Simulation summary

Heusler Ir2MnAl (Fm-3m)
functional: DFT-r2SCAN
abs(m_spin) on Mn (SOC): 3.75 Bohr magnetons

wurtzite-kesterite Ag2ZnSiS4
functional: DFT-r2SCAN
remark: signs depend on the cell's orientation
d11: -5.8 pC/N
d12: 3.5 pC/N
d13: 3.3 pC/N
d15: -0.2 pC/N
d24: -0.2 pC/N
d26: 9.8 pC/N

antimony trisulfide (101) [Pnma] with a VTc(110) [Pm-3m] overlayer
functional: r2SCAN+rVV10
shortest nearest-neighbor distance across the interface: 2.29 Å
dipole-induced potential shift at the interface: -0.84 eV

Sc5Ru4Ga intermetallic (P4/mmm)
functional: DFT-r2SCAN
remark: metallic, and in good metals electrons carry most of the heat
Pugh ratio (K/G): 2.27
longitudinal wave velocity: 5.51 km/s
shear wave velocity: 2.90 km/s
Debye velocity: 3.25 km/s
Debye temperature: 378 K
minimum phonon thermal conductivity: 0.96 W/m-K